BaGe2NiSn in I4mm, No. 107 / DFT-r2SCAN / formation energy from the elements -0.43 eV per atom
Mn3Nb2Ru3 in Cmmm, No. 65 / PET-OMat-S (machine-learned potential) / formation energy from the elements -0.11 eV per atom
Nb2Ru3Ta in Pmma, No. 51 / DFT-r2SCAN / formation energy from the elements -0.35 eV per atom
Ca8MgSr2 in P4/mmm, No. 123 / DFT-r2SCAN / formation energy from the elements 0.06 eV per atom
Sc3Zr3MnTe2 in P-62m / DFT-r2SCAN / formation energy from the elements -0.56 eV per atom
Pb5SnSe6 in P-3m1 / optB86b-vdW (remark: doubtful: it includes the strain energy of another functional's geometry) / formation energy from the elements -0.57 eV per atom
Co4NbO7Tl in P6_3mc, No. 186 / r²SCAN+U / formation energy from the elements -1.68 eV per atom
ReSi3Ta4 in I4/mcm, No. 140 / DFT-r2SCAN / formation energy from the elements -0.59 eV per atom